DFT results

At the r²SCAN level, orthorhombic Mg6Rh5Pt in Immm shows a DOS at the Fermi level (SOC included) of 0.41 per eV per atom and a cohesive energy per atom with spin-orbit coupling (SOC) of 4.02 eV per atom. According to HSE06, monoclinic Tl2MnPuCl8 in P2/m has a largest sphere-integrated Mn moment magnitude of 4.41 Bohr magnetons and a largest sphere-integrated Pu moment magnitude of 3.95 Bohr magnetons. According to r2SCAN+U+rVV10, trigonal NaScVBr6 in P-31c has a first-neighbor distance r(V–Br) of 2.64 Å, a first-neighbor distance r(Sc–Br) of 2.65 Å and a first-neighbor distance r(Na–Br) of 2.93 Å. At the HSE06 level, rhombohedral YNiAuZn in R3m (biaxial ε_∥ = +1.5%, (0001) plane) shows a minimum optical phonon frequency ω_min at the Γ point (imaginary modes negative) of 85.90 cm-1. At the N12 level, monoclinic FeNi2Te4 in C2/m (P = 5 GPa) shows a mean atomic volume of 17.9 Å³ per atom. At the r²SCAN level, tetragonal SrAl2Sn2 in I4/mmm shows a DOS at the Fermi level (SOC included) of 0.23 per eV per atom. According to r²SCAN, cubic Sc31N32 in Pm-3m has a mean atomic volume of 11.5 Å³ per atom. According to r²SCAN, orthorhombic aluminum titanate in Cmc2_1 (remark: signs depend on the cell's orientation) has a piezoelectric matrix element e15 (stress-charge form) of -0.01 C m⁻², a piezoelectric matrix element e24 (stress-charge form) of 0.26 C m⁻², a piezoelectric matrix element e31 (stress-charge form) of 0.26 C m⁻², a piezoelectric matrix element e32 (stress-charge form) of -0.82 C m⁻² and a piezoelectric matrix element e33 (stress-charge form) of -0.09 C m⁻². At the BEEF-vdW level, the (100) tetragonal Ag5F4Br surface in I4/m (3.9 Å thick film) (remark: doubtful: it includes the strain energy of another functional's geometry) shows a specific surface energy of 0.30 J/m^2. At the r2SCAN+rVV10 level, orthorhombic Fe2SBr2 in Cmc2_1 shows a ΔE_f of -0.57 eV per atom. According to HSE06, diffusion of interstitial ruthenium in cubic YAG in Ia-3d (garnet, +1 charge state, unpaired electrons: 1) has a migration energy along [1 1 1] of 0.87 eV. At the r²SCAN level, rhombohedral Li4RaSb2 in R-3m (biaxial ε_∥ = +0.5%, (0001) plane) shows a strain energy of 0.308 meV per atom and an average in-plane stress (tensile positive) of 0.382 GPa. At the r2SCAN+U level, rhombohedral TiVF6 in R-3 shows a Ti-projected ⟨ω_ph⟩ of 363 cm-1, a V-projected ⟨ω_ph⟩ of 274 cm-1 and a F-projected ⟨ω_ph⟩ of 293 cm-1. At the r2SCAN+SOC level, the (100) monoclinic Pd8Al2Sb surface in C2/m (13.2 Å thick film) shows a work function φ of 4.50 eV. According to PET-OMat-S (machine-learned potential), LaPdGe2Si in I4mm has a mean atomic volume of 19.8 Å³ per atom. At the PBEsol level, Mo2RhIr in Pmmm shows a minimum optical phonon frequency ω_min at the Γ point (imaginary modes negative) of 129.4 cm-1, a total EPC strength λ of 0.349 and an electronic mean free path ℓ at 300 K of 12.73 nm.